First-principles data

crystal, space group, theory, result
BaIrGe, P4/nmm, r2SCAN+rVV10, E_exfol 38.6 meV Å⁻²; E_exf per atom 113 meV/atom; single-layer electronic density of states at the Fermi energy 0.69 per eV per atom; monolayer work function 2.70 eV; net moment μ_net of the free-standing layer 0.51 μB per formula unit
Ta3Se, P4/ncc, r2SCAN+rVV10, E_exfol 26.9 meV Å⁻²
BiReO5, P-1, rev-vdW-DF2, E_exfol 16.6 meV Å⁻²
CaMgBr4, C2/m, r2SCAN+rVV10, "E_exfol 10.7 meV Å⁻²; E_exf per atom 50 meV/atom; monolayer ionization energy 7.82 eV; depth of the monolayer conduction band minimum below the vacuum level 2.53 eV; single-layer thickness (outermost atoms, center to center) 3.12 angstrom"